Calculated properties

Crystal; Space group; Method; Result
platinum tin bismuth selenide PtSn2Bi2Se2; C2/m; r2SCAN+rVV10; density of states at the Fermi energy including spin-orbit interaction 0.56 per eV per atom
Sc-Ru-Pt-Zn compound ScRuPtZn; Pmmm; r²SCAN; "density of states at the Fermi energy including spin-orbit interaction 0.41 per eV per atom; SOC-corrected cohesive energy 4.87 eV per atom"
anti-Th3P4-type Nd4Sb3; -; r2SCAN+rVV10; density of states at the Fermi energy including spin-orbit interaction 1.00 per eV per atom
RaRhIrO6; P312; r²SCAN; density of states at the Fermi energy including spin-orbit interaction 0.20 per eV per atom